Simulation summary

MgO (P3m1) by HSE06+BSE -> n(589 nm) with excitonic effects 1.792; vs measured: MgO (Fm-3m): refractive index 1.74 (at 589 nm)
Ir4ZnB3 (Pmmm), (001) surface, ending in half a plane of Zn over Ir, B and Ir by DFT (r2SCAN) -> surface energy per unit area 1.54 J/m²
orthorhombic Mg29Zn8Sc2O40 (Pmm2, no. 25) by DFT (r2SCAN) -> G 117 GPa, elastic modulus (E) 284 GPa
gahnite (zinc aluminate), substitutional Li on the Zn site by r²SCAN with HSE06 band edges (remark: further charges may be stable) -> number of unpaired electrons per defect of charge 0 1, number of unpaired electrons per defect of charge -1 0.00
monoclinic C10H8Cl2N2OPb (C2, no. 5) by r²SCAN+rVV10 -> calculated Eg^dir 2.48 eV, calculated band-gap energy (incl. SOC) 2.38 eV
GaAs(110) on top of InP(110) by hybrid DFT (HSE06) -> VBO (film relative to the substrate) 0.34 eV
rhombohedral Sc4CoRu2In (R-3m, no. 166) by DFT (r2SCAN) -> partial DOS of Sc 3d states at EF per eV and Sc atom 0.41, partial DOS of Co 3d states at EF per eV and Co atom 0.31, partial DOS of Ru 4d states at EF per eV and Ru atom 0.35, partial DOS of In 5s states at EF per eV and In atom 0.054, partial DOS of In 5p states at EF per eV and In atom 0.49
trigonal MnSeS (P3m1, no. 156), 1 + 1 superlattice by DFT (r2SCAN) -> magnetic moment per atom 1.00 μ_B/atom
monoclinic CuHg(SeO3)2 (P21/c, no. 14) by DFT (r2SCAN) -> ΔHf -0.75 eV per atom
P63mc InN(10-10) on Fd-3m C(100), fit 3 by r²SCAN+rVV10 with dielectric-dependent hybrid r²SCAN band edges (remark: this method missed its lab check) -> VBO (film relative to the substrate) -0.26 eV, CBO (film relative to the substrate) -5.06 eV
Hf3Ni2Zn3 (P-62m) by DFT (r2SCAN) -> width of the hyperbolic frequency range 0.00 eV, average interband ε₂ between 800 and 2500 nm 31
tetragonal Si3Ge2Sn (I-4m2, no. 119), -2.4% uniaxial strain along [001] by DFT (r2SCAN) -> lowest optical-branch frequency at the BZ center (negative for an imaginary mode) 67.16 1/cm, κl,avg (300 K) 30.46 W/(m·K), κL perpendicular to c at room temperature 35.94 W/(m·K), orientation-averaged phonon thermal conductivity at room temperature for isotopically pure material 33.89 W/(m·K)